Compound	Symmetry	Method	Remark	Result
L10 FeNi	P4/mmm	DFT (PBEsol)	-	unit-cell volume (2 atoms) 21.52 Å³
CrMoTi$_2$	P4/nmm	DFT (r2SCAN)	-	cell volume 126.2 Å³; number of atoms in the cell 8
CdSc$_4$HfAs$_6$O$_{24}$	Cm	DFT (r2SCAN)	-	volume of the conventional unit cell (Z = 2) 848.2 Å³
MgK$_2$GeSe$_2$S$_2$	C2	PET-MAD-S 1.6 (machine-learned potential)	-	cell volume V 409.6 Å³; number of atoms in the cell 16
PtNiCuAl3	P4mm	DFT (PBEsol)	-	volume of the conventional unit cell (6 atoms) 78.33 Å³; volume per atom 13.05 Å³
SnMn	P2$_1$3	DFT (PBEsol)	-	conventional cell volume 131.2 Å³; number of atoms in the cell 8; volume per atom 16.40 Å³
TiHg$_2$Ag$_2$S$_4$	I-42m	hybrid DFT (HSE06)	doubtful: it relaxed to a cell whose proportions differ from the given one's by over 8%	unit cell volume 447.1 Å³; number of formula units Z 2
ReWCaKO$_8$	I-4	DFT (r2SCAN)	-	unit cell volume 1050 Å³; number of formula units Z 6
stannite CuZn2GaSe4	I-42m	DFT (r2SCAN)	-	cell volume 356.3 Å³; number of atoms in the cell 16; volume per atom 22.27 Å³
Nb2AlC MAX phase	P63/mmc	BEEF-vdW	-	volume of the conventional unit cell (Z = 2) 117.2 Å³; volume per atom 14.65 Å³
CaY2ReIrH12	R3m	r²SCANh	-	volume of the conventional unit cell (hexagonal axes, 51 atoms) 524.8 Å³
CdNaCsO$_2$	C2/m	DFT (LDA)	-	unit-cell volume (Z = 4) 359.1 Å³